DFT results

Mg6SeS2Te3 (space group P31m) by DFT-r2SCAN => electron band mass 0.25 m₀
Fm-3m TiN(100) on Pnma CuSbS2(001) by r²SCAN+rVV10 with HSE06 band edges (remark: this method failed a lab check: a barrier's change between two metals on one substrate) => n-type Schottky barrier height 0.38 eV, p-type Schottky barrier height 1.26 eV
BaLaTi2O5 (space group P4/mmm) by r²SCAN+U => volume dependence of the magnetic moment, ∂ln m/∂ln V 2.32, B 150 GPa
WIn2SbO8 (space group Cmmm) by DFT-HSE06 => volume 12.3 A^3/atom
sphalerite zinc telluride, V_Te-Al_Zn pair by DFT-HSE06 (remark: the host may rearrange around Al_Zn–v_Te(0); the host may rearrange around Al_Zn–v_Te(-1); Al_Zn–v_Te can rearrange into a lower defect) => metastable transition level ε(0/-1) measured from the VBM 1.15 eV, metastable transition level ε(0/-1) measured down from the CBM 1.08 eV
Ag2HgSnSe4 (space group Pmn21) by r²SCAN+rVV10 => N_4d(E_F) of Ag in states/(eV·Ag atom) 0.003, N_5d(E_F) of Hg in states/(eV·Hg atom) 0.00, N_5s(E_F) of Sn in states/(eV·Sn atom) 0.00, N_5p(E_F) of Sn in states/(eV·Sn atom) 0.00, N_4p(E_F) of Se in states/(eV·Se atom) 0.005
cubic MgSe(100) covered by rhombohedral SmSI(0001) by r²SCAN+rVV10 => work of separation 0.24 J/m2, shortest interatomic distance across the interface 3.54 Å, interfacial dipole energy -0.40 eV
F-43m SiGe(110) on Ia-3 Y2O3(110) by r²SCAN+rVV10 => work of separation 1.87 J/m2, shortest interatomic distance across the interface 1.68 Å, interfacial dipole energy 2.57 eV
Tl3SeO3F3 (space group R3m) by DFT-r2SCAN (remark: doubtful: two programs disagree under PBEsol) => strong-absorption onset (α = 10 μm⁻¹) 2.425 eV, refractive index at 589 nm 2.525, Im(ñ) at 589 nm 0.019
Sr3In3Ge2TaO14 (space group P321) by DFT-HSE06 => volume 14.9 A^3/atom
KCdAu3(CN)6 (space group P312) by DFT-r2SCAN => K-projected ⟨ω_ph⟩ 117 1/cm, Cd-projected ⟨ω_ph⟩ 111 1/cm, Au-projected ⟨ω_ph⟩ 76 1/cm, C-projected ⟨ω_ph⟩ 696 1/cm, N-projected ⟨ω_ph⟩ 540 1/cm
Fe7Al4Ge6 (space group Im-3m) by r²SCAN + spin-orbit coupling => spin magnetization μ₀M 0.49 T
La2SiP4 (space group P21/m) by DFT-r2SCAN => average Bader volume per La atom 21.3 Å³, average Bader volume per Si atom 9.0 Å³, average Bader volume per P atom 27.4 Å³
Rb3Y3USe8 (space group R-3m) by r²SCAN+rVV10 => formation energy from the elements -1.93 eV per atom
AgPoBr4 (space group Cccm) by r²SCAN+rVV10 => reflectivity (450 nm) 22 %, reflectivity (550 nm) 38 %, reflectivity (633 nm) 53 %, reflectivity (650 nm) 55 %
Tl2Cu3PdF12 (space group C2) by DFT-r2SCAN => distance to the convex hull 22 meV per atom, atomization energy per atom 3.50 eV per atom, density ρ 5.51 g cm⁻³, ΔE_f with SOC -1.787 eV per atom
Cu4I2BrCl (space group I-42m) by r²SCAN shifted to the HSE06 gap => long-wavelength refractive index 2.19, electronic contribution to the dielectric constant 4.78, refractive index at 589 nm 2.31, birefringence Δn at long wavelengths 0.004, birefringence Δn at 589 nm 0.003, direct absorption edge (α = 1 μm⁻¹) 2.36 eV
As2ZrO5 (space group Cmc21) by DFT-PBEsol => volume 14.8 A^3/atom
Al2SnS (space group I-42d) by DFT-PBEsol => stiffness matrix element C13 43.53 GPa, stiffness matrix element C33 81.15 GPa, stiffness matrix element C44 33.07 GPa, Poisson's ratio (Voigt–Reuss–Hill average) 0.305, longitudinal acoustic velocity (polycrystalline average) 5.060 km/s, v_t (polycrystal) 2.679 km/s
Cs2NpV3F12 (space group R-3m) by r²SCAN+U => formation energy from the elements -3.33 eV per atom
brannerite-type MgV2O6 (space group C2/m), Si on V's site by r²SCAN with HSE06 band edges => emission FWHM at 300 K for electron capture in charge state 0 0.69 eV
Sr4Ga6O12S (space group I-43m) by DFT-r2SCAN => formation energy from the elements -2.43 eV per atom
MgCdTe2 (space group Amm2), uniaxial ε_[010] = +3%, ε_⊥ = 0 by optB88-vdW => calculated minimum direct band gap 1.171 eV
cubic Si(100) covered by Ruddlesden-Popper Ba2ZrS4(001) by r²SCAN+rVV10 => work of separation 0.815 J/m2, shortest interatomic distance across the interface 2.18 Å, interfacial dipole energy -2.14 eV